DFT (r2SCAN) predicts that iridium-193 Mössbauer spectra of cubic IrNiScY (space group F-43m, cubic) has an isomer shift against Ir metal (Ir) of 2.20 mm/s and a quadrupole splitting (Ir) of 0.00 mm/s.

DFT (r2SCAN) gives iridium-193 Mössbauer spectra of monoclinic Zn2Cu2Ir (space group C2/c, monoclinic) an isomer shift against Ir metal (Ir) of -0.31 mm/s.

DFT (r2SCAN) predicts that iridium-193 Mössbauer spectra of monoclinic Al12IrMg16 (space group Cm, monoclinic) has an isomer shift against Ir metal (Ir) of 0.21 mm/s.

DFT (r2SCAN) gives iridium-193 Mössbauer spectra of monoclinic Al11IrY (space group C2/m, monoclinic) an isomer shift against Ir metal (Ir) of 0.40 mm/s.

DFT (r2SCAN) predicts that iridium-193 Mössbauer spectra of orthorhombic In4IrY (space group Cmcm, orthorhombic) has an isomer shift against Ir metal (Ir) of -0.04 mm/s.

DFT (r2SCAN) predicts that iridium-193 Mössbauer spectra of tetragonal Pd3IrSc2Si4 (space group P-4m2, tetragonal) has an isomer shift against Ir metal (Ir) of 0.04 mm/s.

DFT (r2SCAN) gives iridium-193 Mössbauer spectra of orthorhombic IrMnY (space group Imma, orthorhombic) an isomer shift against Ir metal (Ir) of 1.15 mm/s.

DFT (r2SCAN) gives iridium-193 Mössbauer spectra of orthorhombic Ga4CuIrY2 (space group Amm2, orthorhombic) an isomer shift against Ir metal (Ir) of 0.19 mm/s.

DFT (r2SCAN) gives the 193Ir Mössbauer spectrum of Fe2NiIr (space group Cmmm) an isomer shift against Ir metal (Ir) of 1.07 mm/s.

DFT (r2SCAN) predicts that iridium-193 Mössbauer spectra of monoclinic IrGd2LiO6 (space group P21/c, monoclinic) has an isomer shift against Ir metal (Ir) of 0.04 mm/s.

DFT (r2SCAN) predicts that iridium-193 Mössbauer spectra of orthorhombic Ga2Ir2La3 (space group Pbcm, orthorhombic) has an isomer shift against Ir metal (Ir) of 1.25 mm/s.

DFT (r2SCAN) gives iridium-193 Mössbauer spectra of monoclinic Ir2Rh5Co2 (space group C2/m, monoclinic) an isomer shift against Ir metal (Ir) of 0.82 mm/s.

r2SCAN+rVV10 gives iridium-193 Mössbauer spectra of trigonal IrSHSe (space group P3m1, trigonal) an isomer shift against Ir metal (Ir) of -0.58 mm/s.

DFT (r2SCAN) gives iridium-193 Mössbauer spectra of orthorhombic Zn3Au2Ir (space group Cmmm, orthorhombic) an isomer shift against Ir metal (Ir) of -0.98 mm/s.

DFT (r2SCAN) gives iridium-193 Mössbauer spectra of tetragonal Ir2Mg2Si (space group P4/mbm, tetragonal) an isomer shift against Ir metal (Ir) of 0.14 mm/s.

DFT (r2SCAN) gives iridium-193 Mössbauer spectra of hexagonal Sn2IrLa6 (space group P-62m, hexagonal) an isomer shift against Ir metal (Ir) of 2.28 mm/s.

r2SCAN+rVV10 predicts that the 193Ir Mössbauer spectrum of Sr6IrBi2 (space group P-62m) has an isomer shift against Ir metal (Ir) of 1.34 mm/s.

DFT (r2SCAN) gives iridium-193 Mössbauer spectra of rhombohedral Al4PdIrNi2 (space group R-3m, rhombohedral) an isomer shift against Ir metal (Ir) of 0.40 mm/s.

DFT (r2SCAN) predicts that iridium-193 Mössbauer spectra of hexagonal PdIrLa2P2 (space group P-6m2, hexagonal) has an isomer shift against Ir metal (Ir) of 0.42 mm/s.

DFT (r2SCAN) gives the 193Ir Mössbauer spectrum of Ni2IrZn8 (space group Cmmm) an isomer shift against Ir metal (Ir) of -0.11 mm/s.

DFT (r2SCAN) gives the 193Ir Mössbauer spectrum of Y2IrSi2 (space group C2/m) an isomer shift against Ir metal (Ir) of 0.08 mm/s.

DFT (r2SCAN) predicts that iridium-193 Mössbauer spectra of cubic Ga2Ir3La5 (space group I213, cubic) has an isomer shift against Ir metal (Ir) of 1.92 mm/s.

DFT (r2SCAN) gives iridium-193 Mössbauer spectra of cubic CuIrRhSi (space group F-43m, cubic) an isomer shift against Ir metal (Ir) of -0.80 mm/s and a quadrupole splitting (Ir) of 0.00 mm/s.

DFT (r2SCAN) predicts that iridium-193 Mössbauer spectra of cubic AlIrCoTa (space group F-43m, cubic) has an isomer shift against Ir metal (Ir) of 1.25 mm/s and a quadrupole splitting (Ir) of 0.00 mm/s.

DFT (r2SCAN) predicts that iridium-193 Mössbauer spectra of monoclinic IrFeCaC2 (space group Cm, monoclinic) has an isomer shift against Ir metal (Ir) of 0.66 mm/s.

DFT (r2SCAN) gives the 193Ir Mössbauer spectrum of GdIr4B4 (space group P42/n) an isomer shift against Ir metal (Ir) of 0.11 mm/s.

DFT (r2SCAN) predicts that iridium-193 Mössbauer spectra of tetragonal GaIrSr (space group P4/nmm, tetragonal) has an isomer shift against Ir metal (Ir) of -0.16 mm/s.

DFT (r2SCAN) gives iridium-193 Mössbauer spectra of orthorhombic IrCoMo2 (space group Pmm2, orthorhombic) an isomer shift against Ir metal (Ir) of 1.50 mm/s.

DFT (r2SCAN) gives iridium-193 Mössbauer spectra of cubic Ir3La3Sb4 (space group I-43d, cubic) an isomer shift against Ir metal (Ir) of 0.09 mm/s.

DFT (r2SCAN) gives iridium-193 Mössbauer spectra of orthorhombic IrLa2Ge3 (space group Pmm2, orthorhombic) an isomer shift against Ir metal (Ir) of 0.54 mm/s.

DFT (r2SCAN) predicts that iridium-193 Mössbauer spectra of orthorhombic Ga3IrV12 (space group Pmmm, orthorhombic) has an isomer shift against Ir metal (Ir) of 2.54 mm/s.

DFT (r2SCAN) predicts that iridium-193 Mössbauer spectra of hexagonal IrZr3Sc3Te2 (space group P-62m, hexagonal) has an isomer shift against Ir metal (Ir) of 2.49 mm/s.